Calculated properties

We ran r2SCAN shifted to the HSE06 gap on Sr₂LaCu₃O₆ [No. 123] and found that its theoretical energy difference ΔE (absorption onset minus band gap) is 0.55 eV, its direct optical absorption onset E_onset at 10 μm⁻¹ is 3.48 eV, its direct contribution to the absorption coefficient at 589 nm is 0.00 per μm and its ideal PCE at 0.5 μm absorber thickness (direct transitions only) is 4.3 %. We ran r2SCAN+rVV10 shifted to the HSE06 gap on Rb₂TiP₂ [No. 72] and found that its theoretical energy difference ΔE (absorption onset minus band gap) is 0.08 eV and its direct optical absorption onset E_onset at 10 μm⁻¹ is 1.31 eV.